Ca3Al3NbSi2O14 (space group P321), O vacancy, site 2d at 1/3 2/3 0.78
functional: DD-RSH-CAM
remark: further charges may be stable
charge-state transition level (+2/0) referenced to the VBM: 5.39 eV
charge-state transition level (+2/0) under the CBM: 2.28 eV

ordered Mg0.5Zn0.5Te0.5Se0.5 (space group R3m, rhombohedral), tellurium vacancy
functional: DD-RSH-CAM
charge-state transition level (+2/0) referenced to the VBM: 1.47 eV
charge-state transition level (+2/0) under the CBM: 1.65 eV
charge-state transition level (0/-1) referenced to the VBM: 2.40 eV
charge-state transition level (0/-1) under the CBM: 0.72 eV
charge-state transition level (-1/-2) referenced to the VBM: 2.44 eV
charge-state transition level (-1/-2) under the CBM: 0.68 eV

BiSbTe3 (space group P2/m, monoclinic), bismuth vacancy
functional: DFT-HSE06
charge-state transition level (+1/-3) referenced to the VBM: 0.20 eV
charge-state transition level (+1/-3) under the CBM: 0.45 eV

amorphous hafnium-silicon-nitrogen-oxygen (18.2 at.% Hf, 18.2 at.% Si, 18.2 at.% N and 45.5 at.% O), carbon in an interstitial position, ⟨…⟩ over sites
functional: DFT-HSE06
remark: this method failed its lab check in oxides; a learned potential made the glass
charge-state transition level (+3/+2) referenced to the VBM: 0.47 eV
charge-state transition level (+3/+2) under the CBM: 3.92 eV
charge-state transition level (+2/+1) referenced to the VBM: 2.45 eV
charge-state transition level (+2/+1) under the CBM: 1.93 eV
charge-state transition level (+1/0) referenced to the VBM: 2.09 eV
charge-state transition level (+1/0) under the CBM: 2.29 eV

ordered ZnSnAs0.5P1.5 (space group C2, monoclinic), antimony replacing tin
functional: r2SCAN with HSE06 band edges
charge-state transition level (+1/0) referenced to the VBM: 1.10 eV
charge-state transition level (+1/0) under the CBM: 0.29 eV

CdGa4As4Se (space group R3m, rhombohedral), silicon replacing gallium, Wyckoff position 3a (0, 0, 0.4)
functional: DD-RSH-CAM
charge-state transition level (+1/0) referenced to the VBM: 1.29 eV
charge-state transition level (+1/0) under the CBM: 0.00 eV

alpha-quartz SiO2 (space group P3221), interstitial Zn
functional: DFT-HSE06
remark: further charges may be stable
charge-state transition level (+2/+1) referenced to the VBM: 4.57 eV
charge-state transition level (+2/+1) under the CBM: 3.24 eV
charge-state transition level (+1/0) referenced to the VBM: 4.85 eV
charge-state transition level (+1/0) under the CBM: 2.96 eV

SrCuInS3 (space group P21/m), V on Cu's site
functional: DFT-HSE06
charge-state transition level (+2/+1) referenced to the VBM: 0.75 eV
charge-state transition level (+2/+1) under the CBM: 0.92 eV
charge-state transition level (+1/0) referenced to the VBM: 1.32 eV
charge-state transition level (+1/0) under the CBM: 0.34 eV
charge-state transition level (0/-1) referenced to the VBM: 1.44 eV
charge-state transition level (0/-1) under the CBM: 0.22 eV

CuAu-ordered CuAlS2, sulfur on the aluminum site
functional: DFT-HSE06
charge-state transition level (0/-1) referenced to the VBM: 0.83 eV
charge-state transition level (0/-1) under the CBM: 1.93 eV
charge-state transition level (-1/-2) referenced to the VBM: 1.50 eV
charge-state transition level (-1/-2) under the CBM: 1.26 eV
charge-state transition level (-2/-3) referenced to the VBM: 2.32 eV
charge-state transition level (-2/-3) under the CBM: 0.43 eV

SrCF (space group C2/m), S on F's site
functional: DFT-HSE06
charge-state transition level (+3/+1) referenced to the VBM: 0.69 eV
charge-state transition level (+3/+1) under the CBM: 4.33 eV
charge-state transition level (+1/-1) referenced to the VBM: 2.90 eV
charge-state transition level (+1/-1) under the CBM: 2.12 eV

SrB2S4 (space group P21/c, monoclinic), interstitial sulfur
functional: DFT-HSE06
charge-state transition level (+2/0) referenced to the VBM: 0.01 eV
charge-state transition level (+2/0) under the CBM: 3.82 eV
charge-state transition level (0/-2) referenced to the VBM: 3.03 eV
charge-state transition level (0/-2) under the CBM: 0.80 eV

B-type Sc2O3 (space group C2/m), Sc vacancy, site 4i at 0.19 0 0.14
functional: r2SCAN with HSE06 band edges
remark: further charges may be stable
charge-state transition level (+3/+1) referenced to the VBM: 0.73 eV
charge-state transition level (+3/+1) under the CBM: 4.50 eV
charge-state transition level (+1/-2) referenced to the VBM: 1.05 eV
charge-state transition level (+1/-2) under the CBM: 4.18 eV
charge-state transition level (-2/-3) referenced to the VBM: 1.34 eV
charge-state transition level (-2/-3) under the CBM: 3.89 eV

Ag2GaBS4 (space group I-4, tetragonal), gallium vacancy
functional: DFT-HSE06
charge-state transition level (+1/-1) referenced to the VBM: 0.94 eV
charge-state transition level (+1/-1) under the CBM: 1.87 eV
charge-state transition level (-1/-2) referenced to the VBM: 1.26 eV
charge-state transition level (-1/-2) under the CBM: 1.56 eV
charge-state transition level (-2/-3) referenced to the VBM: 1.54 eV
charge-state transition level (-2/-3) under the CBM: 1.28 eV

In4Sn3O12 (space group P1), interstitial O
functional: DFT-HSE06
remark: further charges may be stable
charge-state transition level (+3/+2) referenced to the VBM: 0.31 eV
charge-state transition level (+3/+2) under the CBM: 2.43 eV
charge-state transition level (+2/0) referenced to the VBM: 0.87 eV
charge-state transition level (+2/0) under the CBM: 1.87 eV
charge-state transition level (0/-2) referenced to the VBM: 2.28 eV
charge-state transition level (0/-2) under the CBM: 0.46 eV

Ca2Bi2Se5 (space group P-3m1), Ca on Bi's site
functional: r2SCAN+rVV10 with HSE06 band edges
charge-state transition level (0/-1) referenced to the VBM: 0.01 eV
charge-state transition level (0/-1) under the CBM: 1.43 eV

andalusite (Al2SiO5), aluminum on the silicon site
functional: r2SCAN with HSE06 band edges
charge-state transition level (0/-1) referenced to the VBM: 2.02 eV
charge-state transition level (0/-1) under the CBM: 4.80 eV

AgZn2AlSe4 (space group I-42m, tetragonal), aluminum vacancy
functional: r2SCAN with HSE06 band edges
remark: further charges may be stable
charge-state transition level (+1/0) referenced to the VBM: 0.55 eV
charge-state transition level (+1/0) under the CBM: 1.67 eV
charge-state transition level (0/-1) referenced to the VBM: 0.77 eV
charge-state transition level (0/-1) under the CBM: 1.44 eV
charge-state transition level (-2/-3) referenced to the VBM: 1.84 eV
charge-state transition level (-2/-3) under the CBM: 0.37 eV

chalcopyrite MgSnP2, gadolinium replacing magnesium
functional: DFT-HSE06
remark: further charges may be stable; 4f levels left out
charge-state transition level (+1/0) referenced to the VBM: 2.07 eV
charge-state transition level (+1/0) under the CBM: 0.02 eV

SrAu2S2 (space group I41/amd, tetragonal), fluorine replacing sulfur
functional: DFT-HSE06
charge-state transition level (+1/-1) referenced to the VBM: 0.78 eV
charge-state transition level (+1/-1) under the CBM: 1.65 eV

ordered Hg0.5Zn0.5Se (space group Pna21, orthorhombic), interstitial mercury
functional: r2SCAN+rVV10 with HSE06 band edges
remark: further charges may be stable
charge-state transition level (+2/+1) referenced to the VBM: 0.78 eV
charge-state transition level (+2/+1) under the CBM: 0.29 eV
charge-state transition level (+1/0) referenced to the VBM: 0.91 eV
charge-state transition level (+1/0) under the CBM: 0.16 eV

CdZnSe2 (space group Pmn21), interstitial Se
functional: DFT-HSE06
charge-state transition level (+1/0) referenced to the VBM: 0.24 eV
charge-state transition level (+1/0) under the CBM: 1.61 eV

monoclinic Ga2O3, complex of tin replacing gallium and zinc replacing gallium
functional: DFT-r2SCAN
charge-state transition level (+2/+1) referenced to the VBM: -0.30 eV
charge-state transition level (+1/0) referenced to the VBM: 0.01 eV

YCuS2 (space group Pnma), Cu vacancy
functional: r2SCAN with HSE06 band edges
charge-state transition level (0/-1) referenced to the VBM: 0.06 eV
charge-state transition level (0/-1) under the CBM: 2.61 eV

Cd2ZnSe3 (space group Imm2), Li on Zn's site
functional: DFT-HSE06
remark: further charges may be stable
charge-state transition level (+1/0) referenced to the VBM: 0.01 eV
charge-state transition level (+1/0) under the CBM: 1.70 eV
charge-state transition level (0/-1) referenced to the VBM: 0.06 eV
charge-state transition level (0/-1) under the CBM: 1.65 eV

Li2CaGeO4 (space group I-42m, tetragonal), calcium vacancy
functional: r2SCAN with HSE06 band edges
charge-state transition level (-1/-2) referenced to the VBM: 1.89 eV
charge-state transition level (-1/-2) under the CBM: 4.29 eV

amorphous lanthanum-hafnium-oxygen (18.2 at.% La, 18.2 at.% Hf and 63.6 at.% O), fluorine in an interstitial position, ⟨…⟩ over sites
functional: DFT-HSE06
remark: this method failed its lab check; a learned potential made the glass
charge-state transition level (0/-1) referenced to the VBM: 0.92 eV
charge-state transition level (0/-1) under the CBM: 4.41 eV

GaAlP2 (space group I-42d), interstitial H
functional: DD-RSH-CAM
charge-state transition level (+1/-1) referenced to the VBM: 1.33 eV
charge-state transition level (+1/-1) under the CBM: 1.07 eV

m-HfO2, complex of tungsten replacing hafnium and hydrogen in an interstitial position
functional: DFT-r2SCAN
charge-state transition level (+3/+2) referenced to the VBM: 2.04 eV
charge-state transition level (+2/+1) referenced to the VBM: 2.48 eV
charge-state transition level (+1/0) referenced to the VBM: 2.65 eV
charge-state transition level (0/-1) referenced to the VBM: 3.97 eV

CoSbS3 (space group Pnma, orthorhombic), nitrogen replacing sulfur, crystallographic site 4c, frac. coords. [0.28, 0.25, 0.21]
functional: DFT-HSE06
charge-state transition level (0/-1) referenced to the VBM: 0.01 eV
charge-state transition level (0/-1) under the CBM: 1.04 eV

ordered Mg0.25Hg0.75S (space group P-43m, cubic), interstitial sulfur
functional: r2SCAN+rVV10 with HSE06 band edges
remark: further charges may be stable
charge-state transition level (+4/+2) referenced to the VBM: 0.20 eV
charge-state transition level (+4/+2) under the CBM: 1.17 eV
charge-state transition level (+2/0) referenced to the VBM: 0.70 eV
charge-state transition level (+2/0) under the CBM: 0.67 eV

amorphous InGaZnO4, interstitial H, mean over sites
functional: DFT-r2SCAN
remark: the same calculation in HSE06 failed its lab check; a learned potential made the glass; only 5 of 12 sites gave a value
charge-state transition level (+1/-1) referenced to the VBM: 2.44 eV

TmOI (space group P4/nmm, tetragonal), hydrogen in an interstitial position
functional: DD-RSH-CAM
remark: 4f levels left out
charge-state transition level (+1/-1) referenced to the VBM: 2.67 eV
charge-state transition level (+1/-1) under the CBM: 2.31 eV